Calculated properties

At the r2SCAN+U level, Ti3FeNaO8 (Cm) shows a volume of the unit cell of 291.2 Å³ and a number of formula units Z of 2.